DFT results

[rev-vdW-DF2] Sc₄S₄TeSe (space group No. 12): direction-averaged hole mass m_h (harmonic mean) = 0.324 mₑ